Within r²SCAN+U, FeGeIrO6 (space group P-31c, no. 163) is found to have a total magnetic moment per atom of 0.3 Bohr magnetons per atom.
Within rVV10, a sheet of BaV2F12 (space group P1) (1 layer) is found to have a cleavage energy Ecl of 0.2 J/m2.
Y3Mg3RhCuAu (space group P-6, no. 174) was studied in r2SCAN, where its unscreened Drude plasma energy equals 3.44 eV, its minimum unscreened plasma energy over polarizations equals 2.69 eV, its LSPR quality factor −ε′/ε″ (λ = 633 nm) equals 0.45, its solar absorptance at zero transmittance equals 35 %, its daylight transmission at 10 nm thickness equals 29 % and its average imaginary part of the interband relative permittivity (800–2500 nm) equals 41.
Within r²SCAN with the coupling to phonons, CaTi3N4 (space group R-3m, no. 166) is found to have an electronic heat capacity coefficient γel (r2SCAN functional) of 6.82 mJ/(mol K²).
CuCoPdS4 (space group Imma, no. 74) was studied in r2SCAN, where its Co quadrupolar coupling constant CQ (absolute value) equals 30.1 MHz and its highest pure quadrupole resonance frequency of cobalt equals 6.42 MHz.
Within r2SCAN, Y5ScRu6 (space group Immm, no. 71) is found to have a CIELAB lightness L* of 71, a CIE 1976 a* coordinate of -1, a CIE 1976 b* coordinate of 8 and a chroma in the CIE L*a*b* colour space of 8.
GeSi2O6 (space group P32, no. 145) was studied in r2SCAN, where its calculated density equals 3.20 g/cc, its decomposition energy (negative if stable) equals 28 meV/atom and its cohesive energy equals 5.95 eV atom⁻¹.
Within PBEsol, spinel CdCr2S4 is found to have a total magnetic moment per atom of 0.9 Bohr magnetons per atom. Experiment gives it a saturation moment per atom of 0.843 μB (spinel).
A F–C defect pair (FO–CAl) in α-Al2O3 (space group R-3c, no. 167) was studied in PBE0 (remark: C_Al–F_O(-3) has rearranged away from the named sites; C_Al–F_O can rearrange into a lower defect), where its (0/3-) charge transition level above the VBM equals 5.81 eV.
Pd2PtSn (space group P4/mmm, no. 123) (under biaxial strain of -3% in the (001) plane) was studied in r2SCAN, where its softest optical mode frequency at q = 0 (negative if unstable) equals 84.10 cm⁻¹.
Within r2SCAN, Zr2CrRh (space group P4/mmm, no. 123) is found to have a Zr 4d PDOS per atom integrated over occupied states of 3.0, a centroid of the occupied Zr 4d PDOS (EF = 0) of -2.34 eV, a Cr 3d PDOS per atom integrated over occupied states of 5.1, a centroid of the occupied Cr 3d PDOS (EF = 0) of -1.77 eV, a Rh 4d PDOS per atom integrated over occupied states of 8.3 and a centroid of the occupied Rh 4d PDOS (EF = 0) of -3.16 eV.
Ti2HgBr4 (space group C2/m, no. 12) was studied in BEEF-vdW (remark: doubtful: the gap is so narrow that the bands may be inverted), where its orientationally averaged effective hole mass (harmonic average) equals 2.024 m₀.
Within r2SCAN, MnCoP (space group Pnma, no. 62) is found to have a nearest-neighbour Co–P distance of 2.18 Å and a nearest-neighbour Mn–P distance of 2.42 Å.
The (111) surface of FeCo3 (space group P4/mmm) was studied in r2SCAN, where its workfunction equals 4.9 eV.
CaPt4Si12 (space group Im-3) was studied in r2SCAN, where its electronic density of states at the Fermi level N(EF) equals 0.51 per eV per atom.
NiMn2O8 (space group P-3, no. 147) was studied in r²SCAN+U+rVV10, where its μ_0M_s equals 0.16 T.
Within r2SCAN, Sr5Si3/Si (110) is found to have an interfacial energy σ of 0.58 J/m2.
Within r2SCAN, Fe3IrPt6 (space group P21/m) is found to have a ⟨q_Bader⟩(Fe) of 0.89 e, a ⟨q_Bader⟩(Ir) of -0.05 e and a ⟨q_Bader⟩(Pt) of -0.44 e.
Mg2ZnMoO6 (space group R3) was studied in HSE06, where its computed bandgap equals 3.8 eV.
Within r²SCAN+U, Ba4Mn3O7(BO3) (space group Amm2, no. 38) is found to have a ΔHf of -2.7 eV atom⁻¹.
Within HSE06+BSE, a 2D sheet of SnTeS4 (space group C2/m, no. 12) (1-layer-thick film) is found to have a binding energy of the lowest Q = 0 exciton of 0.494 eV and a lowest bright exciton energy of 1.323 eV.
Co3Ni4B3 (space group P63mc, no. 186) was studied in PBEsol, where its maximum magnetic moment on an individual atom equals 1.03 Bohr magnetons, its μ_0M_s equals 0.41 T, its magnitude of the spin polarization at the Fermi level equals 17 % and its energetic preference for ferromagnetism over the lowest-lying alternative ordering equals 15 meV per magnetic atom.
TiVZn (space group P21/m, no. 11) was studied in r²SCAN+SOC, where its orbital magnetic moment of titanium with spins along the b axis equals -0.007 Bohr magnetons and its orbital magnetic moment of vanadium with spins along the b axis equals -0.017 Bohr magnetons.
Within r2SCAN, Ba3Pd2Al9 (space group Immm, no. 71) is found to have an electronic density of states at the Fermi level N(EF) of 0.39 per eV per atom.
Within r2SCAN, SmRuAsO (space group P4/nmm, no. 129) is found to have a ruthenium electric field gradient (Vzz) of 4.51 ×10²¹ V/m², an EFG asymmetry parameter η at the Ru site of 0.00, a Ru quadrupolar coupling constant CQ (absolute value) of 50.1 MHz, a highest pure quadrupole resonance frequency of ruthenium of 15.0 MHz, an arsenic electric field gradient (Vzz) of -6.07 ×10²¹ V/m² and an EFG asymmetry parameter η at the As site of 0.00.
The (001) surface of Sr5Se4Te (space group I4/m) (12.6 Å film) was studied in LDA, where its valence band maximum below the vacuum level equals 4.8 eV.
ordered RhSb0.5As0.5 (space group P21/m, no. 11) was studied in r2SCAN, where its average imaginary part of the interband relative permittivity (800–2500 nm) equals 26.
ScNi4Ir (space group F-43m) was studied in r²SCAN+SOC, where its μ₀M_spin equals 0.37 T.
Sb (0001) on top of orthorhombic perovskite-structured SrHfO3 (001) was studied in r²SCAN+rVV10 (remark: this method failed a lab check: a work of adhesion's change between two substrates), where its work of separation equals 0.46 J/m2 and its Wad (capped at 2γ_metal) equals 0.46 J/m2.
Within r²SCAN+U, Y2MgVO6 (space group P21/c, no. 14) is found to have a C46 of -2.9 GPa.
Within PBEsol, Pb2Sb2O7 (space group C2/m, no. 12) is found to have a K0 of 82 GPa.
Li4Sr3Ge2N6 (space group C2/m, no. 12) was studied in r2SCAN, where its total magnetic moment per atom equals 0.0 Bohr magnetons per atom.